First-principles data

crystal, space group, system, method, remark, result
Cu₂NiCo, R3m, -, LDA, -, density of states within about 0.2 eV of the Fermi level 0.917 states/eV per atom; mean Fermi velocity 3.224 10⁵ m/s; spin polarisation near the Fermi level -61.30 %; largest spin moment on one atom 1.514 μB
SnSc₅S₄, I4/m, fixed Sc₅SnSe₄ cell, WC, -, density of states within about 0.2 eV of the Fermi level 0.545 states/eV per atom
Pt2AuAg8, C2/m, "(100) surface, 14.0 Å film", PBEsol, doubtful, density of states within about 0.2 eV of the Fermi level 0.365 states/eV per atom
Ru3Ni, Pmm2, -, r2SCAN, -, density of states within about 0.2 eV of the Fermi level 0.981 states/eV per atom; mean Fermi velocity 3.646 10⁵ m/s
Cr6O, P-31m, -, HSE06, -, density of states within about 0.2 eV of the Fermi level 0.370 states/eV per atom
RuTi₂, P4/mmm, -, HSE06, -, density of states within about 0.2 eV of the Fermi level 0.580 states/eV per atom
WSn₂Se₄Te₂, P3m1, -, TM, -, density of states within about 0.2 eV of the Fermi level 0.244 states/eV per atom
Cu₄AgLi₅, Cmmm, -, rev-vdW-DF2, -, density of states within about 0.2 eV of the Fermi level 0.319 states/eV per atom
ZnAgAu₂, P4/mmm, -, PBEsol, -, density of states within about 0.2 eV of the Fermi level 0.272 states/eV per atom; mean Fermi velocity 11.79 10⁵ m/s; shear modulus (Hill average) 26.67 GPa; Young's modulus (Hill average) 75.37 GPa; elastic constant C11 169.4 GPa; elastic constant C12 122.7 GPa
MnBGe, P2₁/m, fixed MnBSi cell, LDA, -, density of states within about 0.2 eV of the Fermi level 0.205 states/eV per atom
CuAg₅, P4/mmm, -, PBEsol, -, density of states within about 0.2 eV of the Fermi level 0.269 states/eV per atom
AgTi, Pm-3m, -, PBEsol, -, density of states within about 0.2 eV of the Fermi level 0.957 states/eV per atom; mean Fermi velocity 2.865 10⁵ m/s; spin polarisation near the Fermi level -2.31 %; largest spin moment on one atom 0.684 μB